Computed values

r²SCAN gives Mg7 Pd1 (R-3m) an imaginary part of the dielectric constant due to interband transitions at 3 eV of 4.7 and an imaginary part of the dielectric constant due to interband transitions at 5 eV of 1.8.
r²SCAN predicts that Rh1 Sb1 Tb1 (Pnma) has an imaginary part of the dielectric constant due to interband transitions at 3 eV of 12 and an imaginary part of the dielectric constant due to interband transitions at 5 eV of 9.1.
r²SCAN gives Tb2Ni2Sn (Immm) an imaginary part of the dielectric constant due to interband transitions at 0.5 eV of 43, an imaginary part of the dielectric constant due to interband transitions at 0.75 eV of 34, an imaginary part of the dielectric constant due to interband transitions at 1 eV of 32, an imaginary part of the dielectric constant due to interband transitions at 1.25 eV of 28, an imaginary part of the dielectric constant due to interband transitions at 1.5 eV of 25 and an imaginary part of the dielectric constant due to interband transitions at 2 eV of 19.
r²SCAN gives Au1 Hf2 Nb2 (I4/mmm) an imaginary part of the dielectric constant due to interband transitions at 3 eV of 14 and an imaginary part of the dielectric constant due to interband transitions at 5 eV of 10.
r²SCAN predicts that La3 Rh2 Y2 (C2/m) has an imaginary part of the dielectric constant due to interband transitions at 0.5 eV of 60, an imaginary part of the dielectric constant due to interband transitions at 0.75 eV of 53, an imaginary part of the dielectric constant due to interband transitions at 1 eV of 42, an imaginary part of the dielectric constant due to interband transitions at 1.25 eV of 32, an imaginary part of the dielectric constant due to interband transitions at 1.5 eV of 25 and an imaginary part of the dielectric constant due to interband transitions at 2 eV of 16.
r²SCAN gives Sc5HfGa6 (Immm) an imaginary part of the dielectric constant due to interband transitions at 0.5 eV of 33, an imaginary part of the dielectric constant due to interband transitions at 0.75 eV of 25, an imaginary part of the dielectric constant due to interband transitions at 1 eV of 28, an imaginary part of the dielectric constant due to interband transitions at 1.25 eV of 35, an imaginary part of the dielectric constant due to interband transitions at 1.5 eV of 38 and an imaginary part of the dielectric constant due to interband transitions at 2 eV of 26.
r²SCAN gives Gd1 Ge1 Sc1 (I4/mmm) an imaginary part of the dielectric constant due to interband transitions at 3 eV of 11 and an imaginary part of the dielectric constant due to interband transitions at 5 eV of 8.9.
r²SCAN gives SrTaO3 (P4/mbm) an imaginary part of the dielectric constant due to interband transitions at 3 eV of 0.41 and an imaginary part of the dielectric constant due to interband transitions at 5 eV of 0.39.
r²SCAN predicts that Ni3 Ti2 Zn2 (R-3m) has an imaginary part of the dielectric constant due to interband transitions at 3 eV of 19 and an imaginary part of the dielectric constant due to interband transitions at 5 eV of 9.6.
r²SCAN gives Sn2TaNbSe4 (P-6m2) an imaginary part of the dielectric constant due to interband transitions at 3 eV of 12 and an imaginary part of the dielectric constant due to interband transitions at 5 eV of 11.
r²SCAN gives Ca1 S2 Y1 (P4/mmm) an imaginary part of the dielectric constant due to interband transitions at 0.5 eV of 0.46, an imaginary part of the dielectric constant due to interband transitions at 0.75 eV of 0.19, an imaginary part of the dielectric constant due to interband transitions at 1 eV of 0.12, an imaginary part of the dielectric constant due to interband transitions at 1.25 eV of 0.11, an imaginary part of the dielectric constant due to interband transitions at 1.5 eV of 0.72 and an imaginary part of the dielectric constant due to interband transitions at 2 eV of 0.84.
r²SCAN predicts that Ir6 Pt1 W5 (Immm) has an imaginary part of the dielectric constant due to interband transitions at 3 eV of 26 and an imaginary part of the dielectric constant due to interband transitions at 5 eV of 14.
r²SCAN predicts that C4 Ca2 La1 Ru1 (C2/m) has an imaginary part of the dielectric constant due to interband transitions at 3 eV of 8.8 and an imaginary part of the dielectric constant due to interband transitions at 5 eV of 5.2.
r²SCAN+rVV10 gives SrTi8S16 (P-3m1) an imaginary part of the dielectric constant due to interband transitions at 0.5 eV of 0.32, an imaginary part of the dielectric constant due to interband transitions at 0.75 eV of 0.49, an imaginary part of the dielectric constant due to interband transitions at 1 eV of 6.6, an imaginary part of the dielectric constant due to interband transitions at 1.25 eV of 6.5, an imaginary part of the dielectric constant due to interband transitions at 1.5 eV of 6.7 and an imaginary part of the dielectric constant due to interband transitions at 2 eV of 9.9.
r²SCAN gives La3 Pd1 Pt2 Sn3 (P-62m) an imaginary part of the dielectric constant due to interband transitions at 0.5 eV of 34, an imaginary part of the dielectric constant due to interband transitions at 0.75 eV of 33, an imaginary part of the dielectric constant due to interband transitions at 1 eV of 31, an imaginary part of the dielectric constant due to interband transitions at 1.25 eV of 26, an imaginary part of the dielectric constant due to interband transitions at 1.5 eV of 32 and an imaginary part of the dielectric constant due to interband transitions at 2 eV of 19.
r²SCAN predicts that Ir1 Mo1 Zr2 (Fm-3m) has an imaginary part of the dielectric constant due to interband transitions at 0.5 eV of 42, an imaginary part of the dielectric constant due to interband transitions at 0.75 eV of 23, an imaginary part of the dielectric constant due to interband transitions at 1 eV of 24, an imaginary part of the dielectric constant due to interband transitions at 1.25 eV of 23, an imaginary part of the dielectric constant due to interband transitions at 1.5 eV of 23 and an imaginary part of the dielectric constant due to interband transitions at 2 eV of 24.
r²SCAN predicts that Sc2AgZn2 (P4/mbm) has an imaginary part of the dielectric constant due to interband transitions at 3 eV of 6.0 and an imaginary part of the dielectric constant due to interband transitions at 5 eV of 6.7.
r²SCAN predicts that CaNiGe2 (Immm) has an imaginary part of the dielectric constant due to interband transitions at 0.5 eV of 37, an imaginary part of the dielectric constant due to interband transitions at 0.75 eV of 35, an imaginary part of the dielectric constant due to interband transitions at 1 eV of 38, an imaginary part of the dielectric constant due to interband transitions at 1.25 eV of 32, an imaginary part of the dielectric constant due to interband transitions at 1.5 eV of 22 and an imaginary part of the dielectric constant due to interband transitions at 2 eV of 15.
r²SCAN predicts that In1 N1 Y2 (R-3m) has an imaginary part of the dielectric constant due to interband transitions at 3 eV of 8.6 and an imaginary part of the dielectric constant due to interband transitions at 5 eV of 5.2.
r²SCAN gives La2MnZnN (P4/mmm) an imaginary part of the dielectric constant due to interband transitions at 0.5 eV of 61, an imaginary part of the dielectric constant due to interband transitions at 0.75 eV of 60, an imaginary part of the dielectric constant due to interband transitions at 1 eV of 40, an imaginary part of the dielectric constant due to interband transitions at 1.25 eV of 24, an imaginary part of the dielectric constant due to interband transitions at 1.5 eV of 20 and an imaginary part of the dielectric constant due to interband transitions at 2 eV of 16.
r²SCAN predicts that LaPtCuSi2 (I-4m2) has an imaginary part of the dielectric constant due to interband transitions at 0.5 eV of 30, an imaginary part of the dielectric constant due to interband transitions at 0.75 eV of 29, an imaginary part of the dielectric constant due to interband transitions at 1 eV of 24, an imaginary part of the dielectric constant due to interband transitions at 1.25 eV of 14, an imaginary part of the dielectric constant due to interband transitions at 1.5 eV of 14 and an imaginary part of the dielectric constant due to interband transitions at 2 eV of 12.
r²SCAN gives Ta2Ru5GaB2 (P4/mbm) an imaginary part of the dielectric constant due to interband transitions at 0.5 eV of 38, an imaginary part of the dielectric constant due to interband transitions at 0.75 eV of 14, an imaginary part of the dielectric constant due to interband transitions at 1 eV of 11, an imaginary part of the dielectric constant due to interband transitions at 1.25 eV of 14, an imaginary part of the dielectric constant due to interband transitions at 1.5 eV of 18 and an imaginary part of the dielectric constant due to interband transitions at 2 eV of 23.
r²SCAN+rVV10 predicts that La5 Sb1 Se4 (I4/mmm) has an imaginary part of the dielectric constant due to interband transitions at 3 eV of 3.3 and an imaginary part of the dielectric constant due to interband transitions at 5 eV of 6.9.
r²SCAN gives La3Mg3PtAu2 (P-62m) an imaginary part of the dielectric constant due to interband transitions at 3 eV of 6.1 and an imaginary part of the dielectric constant due to interband transitions at 5 eV of 6.4.
r²SCAN predicts that Ca2SnN2 (Cmce) has an imaginary part of the dielectric constant due to interband transitions at 0.5 eV of 6.8, an imaginary part of the dielectric constant due to interband transitions at 0.75 eV of 2.0, an imaginary part of the dielectric constant due to interband transitions at 1 eV of 0.81, an imaginary part of the dielectric constant due to interband transitions at 1.25 eV of 0.72, an imaginary part of the dielectric constant due to interband transitions at 1.5 eV of 1.3 and an imaginary part of the dielectric constant due to interband transitions at 2 eV of 1.5.
r²SCAN predicts that Al6 Ni5 Zn1 (Cmmm) has an imaginary part of the dielectric constant due to interband transitions at 3 eV of 11 and an imaginary part of the dielectric constant due to interband transitions at 5 eV of 11.
r²SCAN gives Nb12 P7 (P-6) an imaginary part of the dielectric constant due to interband transitions at 3 eV of 19 and an imaginary part of the dielectric constant due to interband transitions at 5 eV of 10.
r²SCAN predicts that Al2 Ba1 Ga2 Mg1 (P-3m1) has an imaginary part of the dielectric constant due to interband transitions at 0.5 eV of 59, an imaginary part of the dielectric constant due to interband transitions at 0.75 eV of 29, an imaginary part of the dielectric constant due to interband transitions at 1 eV of 18, an imaginary part of the dielectric constant due to interband transitions at 1.25 eV of 19, an imaginary part of the dielectric constant due to interband transitions at 1.5 eV of 24 and an imaginary part of the dielectric constant due to interband transitions at 2 eV of 19.
r²SCAN gives Al1 La1 Pd4 (Cmmm) an imaginary part of the dielectric constant due to interband transitions at 3 eV of 11 and an imaginary part of the dielectric constant due to interband transitions at 5 eV of 6.3.
r²SCAN gives Ca2Ni3 (Immm) an imaginary part of the dielectric constant due to interband transitions at 0.5 eV of 73, an imaginary part of the dielectric constant due to interband transitions at 0.75 eV of 35, an imaginary part of the dielectric constant due to interband transitions at 1 eV of 21, an imaginary part of the dielectric constant due to interband transitions at 1.25 eV of 17, an imaginary part of the dielectric constant due to interband transitions at 1.5 eV of 18 and an imaginary part of the dielectric constant due to interband transitions at 2 eV of 16.
r²SCAN predicts that Ca2 Ge1 Zn2 (C2/m) has an imaginary part of the dielectric constant due to interband transitions at 3 eV of 12 and an imaginary part of the dielectric constant due to interband transitions at 5 eV of 4.2.
r²SCAN gives Nb1 Pt5 (Cmmm) an imaginary part of the dielectric constant due to interband transitions at 0.5 eV of 84, an imaginary part of the dielectric constant due to interband transitions at 0.75 eV of 41, an imaginary part of the dielectric constant due to interband transitions at 1 eV of 36, an imaginary part of the dielectric constant due to interband transitions at 1.25 eV of 36, an imaginary part of the dielectric constant due to interband transitions at 1.5 eV of 37 and an imaginary part of the dielectric constant due to interband transitions at 2 eV of 37.